DFT results

Formula & Symmetry & Method & Range-separation parameter μ [Å⁻¹] \\
\hline
γ-copper monoiodide & F$\bar{4}$3m & a fit to the RPA's screening (on r²SCAN's bands) & 1.24 \\
Sc$_2$TeSe$_2$ & R$\bar{3}$m & a fit to the RPA's screening (on r²SCAN's bands) & 1.23 \\
Be4Te3Se & P-4m2 & a fit to the RPA's screening (on r²SCAN's bands) & 1.23 \\
Al$_3$AsSe$_2$S & Cm & a fit to the RPA's screening (on r²SCAN's bands) & 1.19 \\